Computed values

## cryolite-type Na3AlH6
r2SCAN results
per-axis rms displacement of Na atoms from equilibrium at 298 K: 0.145 Å
per-axis rms displacement of Al atoms from equilibrium at 298 K: 0.101 Å
per-axis rms displacement of H atoms from equilibrium at 298 K: 0.180 Å

## ordered Sc0.25Al0.75N (Amm2), -2.4% strain along the [010] axis, no transverse cell relaxation
PBEsol results
strain energy per atom: 6.995 meV atom⁻¹
tension-positive uniaxial stress: -8.165 GPa

## CuTa2O6 (P-1)
r2SCAN+U results
modulus of the Cu atomic spin moment with SO coupling: 0.73 Bohr magnetons

## YMg2Au4Zn (R-3m)
r2SCAN results
wavelength of the dip in reflectivity: 520 nm
reflectivity at the bottom of the spectral dip: 62 %

## cobalt blue (CoAl2O4)
r2SCAN+U results
constant-volume specific heat (Cv, 298 K): 0.668 J g⁻¹ K⁻¹

## Mo2WSi6 (C222)
PET-MAD-S 1.6 (machine-learned potential) results
cell volume per atom: 13 Å3/atom

## V2Te3, Bi substitutional on Te (Bi_{Te}) (site 1 of 3) in a sheet, Bi doping level: 16.7%
BEEF-vdW results
remark: doubtful
E_vac − EF: 4.7 eV

## Sr2Au3Ga6 (P-62m), (10-10) facet, t_film = 20.3 Å
HSE06 results
DOS within ~0.2 eV of EF: 0.327 states/eV per atom

## weberite-type Ag2NiAlF7
HSE06 results
calculated smallest direct band-gap energy Eg,dir: 3.97 eV

## WNbS4 (P-6m2)
r2SCAN+D3(BJ) results
wavenumber of the lowest-lying optical phonon at the Brillouin zone centre (negative if imaginary): 25.97 cm^-1

## Yb2O2Se (P-3m1)
r2SCAN results
Yb 5d partial density of states at the Fermi level per eV per Yb atom: 0.058
Yb 4f partial density of states at the Fermi level per eV per Yb atom: 1.90
O 2p partial density of states at the Fermi level per eV per O atom: 0.097
Se 4p partial density of states at the Fermi level per eV per Se atom: 0.53

## Sr2BiScO6 (P21/c)
r2SCAN results
r2SCAN Eg w/o SOC: 2.66 eV